DFT results

Li4Hg2O3 [P4/mmm] by r2SCAN meta-GGA -> net magnetisation per formula unit 0.00 Bohr magnetons
intermetallic HfZrOs2 [Fm-3m] by r2SCAN meta-GGA -> net magnetisation per formula unit 0.00 Bohr magnetons
Fe2Co3Sn [P-3m1] by TM -> net magnetisation per formula unit 10.51 Bohr magnetons
YSb3 [Pm-3m] by r2SCAN meta-GGA -> net magnetisation per formula unit 0.00 Bohr magnetons
RbPd4S2 [Cmmm] by r2SCAN meta-GGA (remark: the magnetic order is undecided) -> net magnetisation per formula unit 0.3 Bohr magnetons
Sc2Co2Ru2SnSb [P4mm] by r2SCAN meta-GGA -> net magnetisation per formula unit 0.00 Bohr magnetons
Li2Cr3Ni9P7 (lithium chromium nickel phosphide) [P-6] by DFT (PBEsol) (remark: the magnetic order is undecided) -> net magnetisation per formula unit 0.01 Bohr magnetons
Gd2HgS4 (gadolinium mercury sulfide) [I-42d] by r2SCAN meta-GGA -> net magnetisation per formula unit 0.00 Bohr magnetons